Calculated properties

Cs2Cd3Te4 (P42/mcm) by r2SCAN+rVV10 -> conventional cell volume (Z = 2) 673.2 Å³, volume per atom 37.40 Å³
La2Pd3PtAgGa3 (Cm) by DFT (PBEsol) -> unit cell volume (40 atoms) 769.5 Å³
Ti3Al (Pmmn) by MACE-MPA-0 (machine-learned potential) -> unit cell volume (8 atoms) 133.1 Å³
Mg₂Ga₂Se₂S₃ (P-3m1, No. 164) by r2SCAN+rVV10 -> volume of the unit cell (9 atoms) 191.9 Å³
Sc₂Cu₂S₅ (P4₂/m, No. 84) by DFT (r2SCAN) -> cell volume (Z = 2) 333.6 Å³
SrYAgSeTe₂ (Cmcm, No. 63) by SevenNet-0 (machine-learned potential) -> unit cell volume 701.9 Å³, number of formula units Z 4
YTaO₄ (I4₁/amd, No. 141) by DFT (PBE) -> unit cell volume 358.8 Å³, number of atoms in the cell 24
PbGe₇ (P3m1, No. 156) by GFN1-xTB (tight binding) -> cell volume V 209.5 Å³, number of formula units Z 1, volume per atom 26.18 Å³
HfZrPtSe₆ (Cm, No. 8) by rVV10 -> unit cell volume 444.3 Å³, number of formula units Z 2, volume per atom 24.69 Å³
NbVMoO8 (Cm) by MACE-MPA-0 (machine-learned potential) -> volume of the conventional unit cell 314.3 Å³, number of atoms in the cell 22, volume per atom 14.29 Å³
InAl2As2Sb (Cm) by hybrid DFT (HSE06) -> conventional cell volume (12 atoms) 319.7 Å³
CuGaBr₄ (P2/m, No. 10) by PET-OMAD-S+D3(BJ) (machine-learned potential) -> conventional cell volume 135.4 Å³, number of formula units Z 1
Al₂YLuO₆ (Pm, No. 6) by DFT (PBE) -> unit cell volume (Z = 1) 117.3 Å³
Mo₂Ni₃Si Laves phase by DFT (PBE) -> unit cell volume 147.4 Å³, number of atoms in the cell 12, volume per atom 12.28 Å³
NiCr₂Se₄ (C2/m, No. 12) by DFT (r2SCAN) -> volume of the unit cell 266.8 Å³, number of atoms in the cell 14
NdSb₃Te₆ (R-3m, No. 166) by HSE06+D3 -> unit-cell volume (hexagonal axes) 1904 Å³, number of atoms in the cell 60
Zr₆GaGe (P-6m2, No. 187) by PET-OMat-S (machine-learned potential) -> volume of the conventional unit cell (8 atoms) 165.2 Å³
hematite (Fe₂O₃) by PBEsol, at 300 K with vibrations, on the crystal relaxed again in that -> volume of the unit cell (hexagonal axes, 30 atoms) 289.8 Å³
Cs₂Li₃CrO₄ (Ibam, No. 72) by DFT (r2SCAN) -> volume of the unit cell (40 atoms) 628.0 Å³
MnBAs₂O₈ (C2, No. 5) by hybrid DFT (HSE06) -> volume of the conventional unit cell 314.4 Å³, number of formula units Z 2
Ba₂MgCdZn₂Se₆ (C2/m, No. 12) by DFT (PBEsol) -> unit cell volume 598.5 Å³, number of formula units Z 2
HfZr₂Pd₂ (P4/nmm, No. 129) by DFT (PBEsol) -> conventional cell volume (10 atoms) 187.1 Å³
Nb₄Co₄Ga₂BiSb (I-4, No. 82) by hybrid DFT (HSE06) -> unit cell volume 392.5 Å³, number of formula units Z 2
MnTe2 (R-3m) by rev-vdW-DF2 -> cell volume V (hexagonal axes, Z = 6) 455.3 Å³, volume per atom 25.30 Å³
Be₄ThN₄ (P4₂/mmc, No. 131) by DFT (r2SCAN) -> unit-cell volume 346.3 Å³, number of atoms in the cell 36
Pd₄Si (Cmmm, No. 65) by DFT (r2SCAN) -> volume of the unit cell (Z = 2) 151.5 Å³
SnSi3O8 (Pmmm) by DFT (PBE) -> cell volume V 110.3 Å³, number of formula units Z 1, volume per atom 9.191 Å³
NbWMo (I4mm, No. 107) by DFT (PBEsol) -> unit cell volume 96.57 Å³, number of atoms in the cell 6, volume per atom 16.09 Å³
Ti₂Xe₃F₁₄ (P-1, No. 2) by r2SCAN+D4 -> cell volume V 372.4 Å³, number of atoms in the cell 19, volume per atom 19.60 Å³
ScNiSn (F-43m, No. 216) by rev-vdW-DF2 -> unit-cell volume (12 atoms) 230.7 Å³
AgCuCdSnSe₄ (I-4, No. 82) by r2SCAN+rVV10 -> unit cell volume 412.5 Å³, number of atoms in the cell 16
Ge₆O (P-31c, No. 163) by SevenNet-0 (machine-learned potential) -> unit-cell volume (Z = 2) 243.0 Å³, volume per atom 17.36 Å³